DFT results

| Compound | Symmetry | experimental value | Method | Result |
|---|---|---|---|---|
| tetragonal Co1 Fe1 Zn2 | P4mm, tetragonal | - | r²SCAN | modulus of rigidity 66.9 GPa; elastic modulus (E) 172 GPa; Poisson ratio (ν) 0.29; mass density 8.14 g/cm³; incompressibility K 133 GPa; universal anisotropy index A^U 1.7 |
| YbNiO3 | P21/c | - | r²SCAN+U | modulus of rigidity 85.2 GPa; elastic modulus (E) 223 GPa; Poisson ratio (ν) 0.31; mass density 8.97 g/cm³; incompressibility K 195 GPa; universal anisotropy index A^U 0.19 |
| tetragonal F1 Tl1 | P4/nmm, tetragonal | F1 Tl1 (Pbcm): density 8.36 g/cm³ (293 K), bulk modulus 19.1 GPa | r²SCAN+rVV10 | modulus of rigidity 12.2 GPa; elastic modulus (E) 31.4 GPa; Poisson ratio (ν) 0.29; mass density 9.12 g/cm³; incompressibility K 24.0 GPa; universal anisotropy index A^U 0.62 |
| Ti6NSe2 | C2/m | - | r²SCAN | modulus of rigidity 76.5 GPa; elastic modulus (E) 197 GPa; Poisson ratio (ν) 0.29; mass density 5.80 g/cm³; incompressibility K 151 GPa; universal anisotropy index A^U 0.66 |
| orthorhombic Fe2 Rb1 S3 | Cmcm, orthorhombic | - | r²SCAN | modulus of rigidity 11.7 GPa; elastic modulus (E) 29.1 GPa; Poisson ratio (ν) 0.25; mass density 3.35 g/cm³; incompressibility K 16.8 GPa; universal anisotropy index A^U 1.8 |
| BONH2 | P1 | - | r²SCAN | modulus of rigidity 23 GPa; elastic modulus (E) 59 GPa |
| monoclinic Al3 O6 V1 | Pc, monoclinic | - | r²SCAN+U | modulus of rigidity 126 GPa; elastic modulus (E) 323 GPa |
| monoclinic C17H18O2 | P2_1, monoclinic | - | r²SCAN+rVV10 | modulus of rigidity 3.4 GPa; elastic modulus (E) 9.4 GPa; Poisson ratio (ν) 0.37; mass density 1.28 g/cm³; incompressibility K 12.0 GPa; universal anisotropy index A^U 8.2 |
| monoclinic C2H9Cl2NNiO4 | P2_1, monoclinic | - | r²SCAN+U+rVV10 | modulus of rigidity 14.7 GPa; elastic modulus (E) 38.1 GPa; Poisson ratio (ν) 0.29; mass density 2.21 g/cm³; incompressibility K 30.6 GPa; universal anisotropy index A^U 0.29 |
| orthorhombic Al1 Au1 Nd1 | Pnma, orthorhombic | - | r²SCAN | modulus of rigidity 38.6 GPa; elastic modulus (E) 101 GPa; Poisson ratio (ν) 0.31; mass density 9.18 g/cm³; incompressibility K 88.5 GPa; universal anisotropy index A^U 0.52 |
| LTT La2NiO4 | - | - | r²SCAN+U | modulus of rigidity 54 GPa; elastic modulus (E) 143 GPa |
| MgCo6As4 | P-6m2 | - | r²SCAN | modulus of rigidity 74.2 GPa; elastic modulus (E) 192 GPa; Poisson ratio (ν) 0.29; mass density 7.97 g/cm³; incompressibility K 154 GPa; universal anisotropy index A^U 0.06 |
| spinel CdAl2S4 | - | - | r²SCAN | modulus of rigidity 36 GPa; elastic modulus (E) 96 GPa |
| hexagonal Hg3 Tb1 | P6_3/mmc, hexagonal | - | r²SCAN | modulus of rigidity 19.6 GPa; elastic modulus (E) 53.9 GPa; Poisson ratio (ν) 0.37; mass density 13.5 g/cm³; incompressibility K 70.6 GPa; universal anisotropy index A^U 0.41 |
| cubic B6 Co21 Re2 | Fm-3m, cubic | - | r²SCAN | modulus of rigidity 113 GPa; elastic modulus (E) 297 GPa; Poisson ratio (ν) 0.31; mass density 9.95 g/cm³; incompressibility K 265 GPa; universal anisotropy index A^U 0.11 |
| monoclinic Ir2 La4 Ru1 | C2/m, monoclinic | - | r²SCAN | modulus of rigidity 19.7 GPa; elastic modulus (E) 53.8 GPa; Poisson ratio (ν) 0.37; mass density 9.68 g/cm³; incompressibility K 61.5 GPa; universal anisotropy index A^U 1.0 |